- cubic BeCd3S4 [P-43m], cadmium self-interstitial (Cd_i), in the growth that favours it most: r2SCAN with HSE06 band edges (remark: further charges may be stable) defect formation energy at the valence band maximum (q = +2) -1.17 eV, defect formation energy at the valence band maximum (q = 0) 2.73 eV, defect formation energy at the valence band maximum (q = -1) 6.17 eV
- orthorhombic Al5Au5Sr2 [Pmmm], silver atom occupying a gold lattice site (Ag_Au) (next to 6 Al), 1 in 10: r2SCAN+SOC (remark: doubtful: it includes the strain energy of another functional's geometry) substitution energy 0.77 eV
- monoclinic Au4BaGe2 [C2/m]: r2SCAN meta-GGA average volume per atom 22.6 Å3/atom
- cubic Pu3SrK4O12 [Im-3m]: r2SCAN meta-GGA magnitude of m_s(Pu) with SOC 1.77 μ_B, net μ_spin (SOC) 5.65 μB per formula unit
- antiperovskite Ca3GeN: r2SCAN meta-GGA average QTAIM charge of Ca 1.37 e, average QTAIM charge of Ge -2.09 e, average QTAIM charge of N -2.01 e
- film of Y2BiO2 (101) on AlGaN2 (100) [wurtzite (11-20)]: r2SCAN+rVV10 shortest interfacial contact distance 1.76 Å, interface dipole potential step ΔV -1.18 eV
- orthorhombic Nb4TaC5 [Immm]: the bands' velocities (r2SCAN, with PBEsol's spin-orbit correction) r²SCAN intraband plasma frequency with spin-orbit coupling correction, if any 7.40 eV
- orthorhombic Au3Sr2As [Fmmm]: r2SCAN meta-GGA calculated E_gap 0.00 eV
- trigonal NiPbBaF6 [P3]: r2SCAN+U distance between the nearest nickel and fluorine atoms 2.00 Å, distance between the nearest lead and fluorine atoms 2.45 Å, distance between the nearest barium and fluorine atoms 2.69 Å
- orthorhombic Ga2Cu3Sr [Cmcm]: r2SCAN meta-GGA mean Bader atomic volume of strontium 19.6 Å^3, mean Bader atomic volume of copper 17.3 Å^3, mean Bader atomic volume of gallium 17.0 Å^3
- tetragonal Ga4AsSb3 [I-42m]: r2SCAN-L calculated lowest direct bandgap 0.295 eV; vs experimental value: GaAs0.25Sb0.75 (alloy, F-43m): band gap = 0.68 eV (polycrystal, 300 K, optical)
- Gd6RuSi2S14 [P3]: r2SCAN meta-GGA average QTAIM charge of Gd 1.94 e, average QTAIM charge of Ru 0.57 e, average QTAIM charge of Si 2.73 e, average QTAIM charge of S -1.26 e
- monoclinic HgNaK2F6 [P2_1/c]: r2SCAN meta-GGA electron effective mass m* 9.10 m0
- monoclinic GaAgSe2O8 [C2/m], -3% biaxial strain in the (001) plane, other dimensions held: r2SCAN meta-GGA minimum optical phonon frequency ω_min at the Γ point (imaginary modes negative) 47.74 cm-1, mean high-frequency relative permittivity 3.367, mean long-wavelength refractive index 1.835
- triclinic La2SiO7C [P-1], p-type conduction: r2SCAN with spin–orbit coupling thermopower S with 1e+18 carriers/cm³ at 600 K 719 μV/K, thermopower S with 1e+19 carriers/cm³ at 600 K 521 μV/K, thermopower S with 1e+20 carriers/cm³ at 600 K 324 μV/K, thermopower S with 1e+21 carriers/cm³ at 600 K 136 μV/K
- monoclinic Ag2CO3 [P2_1/m]: r2SCAN with spin–orbit coupling (remark: The undoped crystal's own electrons and holes change the coefficient by 10 μV/K or more up to 10¹⁸ per cm³ at 600 K and up to 10¹⁹ at 900 K, and the second set's often at heavier doping and lower temperature too. Those values hang on the gap, and on giving electrons and holes the same relaxation time. r2SCAN usually makes a gap too narrow. HSE06 gives these bands a gap of 1.87 eV) largest principal value of the undoped σ/τ tensor at 600 K 0.0059 ×10¹⁸ per Ω m s, largest principal value of the undoped σ/τ tensor at 900 K 0.14 ×10¹⁸ per Ω m s, undoped σ/τ along the second-best conducting axis at 600 K 0.0036 ×10¹⁸ per Ω m s, undoped σ/τ along the second-best conducting axis at 900 K 0.088 ×10¹⁸ per Ω m s